DFT results

formula  symmetry  functional  remark  result
rhombohedral HfZr7C4N  R3m  LDA  -  unit cell volume (hexagonal axes) 587.3 Å³; number of atoms in the cell 39; volume per atom 15.06 Å³
orthorhombic K2PtSb2  Cmcm  HSE06  -  unit cell volume 669.2 Å³; number of formula units Z 4; volume per atom 33.46 Å³
orthorhombic CaGe  Cmcm  HSE06  -  unit cell volume (Z = 4) 199.1 Å³
tetragonal Ni8CuRhAl10  I4/mmm  PBEsol  -  unit cell volume (40 atoms) 480.2 Å³
chalcopyrite ZnSnSb2  -  SevenNet-l3i5 (machine-learned potential)  -  unit cell volume 523.9 Å³; number of atoms in the cell 16
trigonal Rh2Ir7  P-31m  r2SCAN  -  cell volume (Z = 1) 126.8 Å³
rock-salt TiN  Fm-3m  RPBE  -  cell volume (8 atoms) 78.28 Å³
La5TiSe4  I4/m  PBEsol  -  unit-cell volume (Z = 2) 556.8 Å³; volume per atom 27.84 Å³
hexagonal ScTa5  P-62m  HSE06  -  cell volume (6 atoms) 116.1 Å³
CeIrSi3  I4mm  r2SCAN  doubtful  unit cell volume (10 atoms) 176.6 Å³
trigonal BaSr2HfSn2O9  P3m1  MACE-MPA-0 (machine-learned potential)  -  unit cell volume (15 atoms) 213.1 Å³; volume per atom 14.20 Å³
tetragonal Li2PbTiO4  I-4m2  LDA+U  -  unit cell volume 195.8 Å³; number of atoms in the cell 16